With r2SCAN+rVV10, we obtain for LaV2Ru2Cu in Cmcm a conventional cell volume (Z = 4) of 398.6 Å³.

With WC, we obtain for L12 PbPd3 a conventional cell volume of 66.36 Å³ and a number of atoms in the cell of 4.

Calculations on FePO4 in P6422 with r2SCAN+U yield a unit-cell volume of 288.9 Å³ and a number of atoms in the cell of 18.

With vdW-DF3-opt2, we obtain for As4CdGa2Si in I-42m, tetragonal a conventional cell volume (16 atoms) of 380.9 Å³.

With r2SCAN+D4, we obtain for GeI2La2 in R-3m, rhombohedral a cell volume (hexagonal axes, 15 atoms) of 572.0 Å³.

Calculations on HgGaSbTe in R3m with hybrid DFT (HSE06) yield a unit cell volume (hexagonal axes, 12 atoms) of 382.8 Å³.

Calculations on PdSi2Ta2 in P4/mbm, tetragonal with BEEF-vdW yield a unit cell volume of 153.0 Å³ and a number of atoms in the cell of 10.

With PET-OMat-S (machine-learned potential), we obtain for CdMg2Se4Zn in I-42m, tetragonal a unit cell volume of 428.1 Å³ and a number of formula units Z of 2.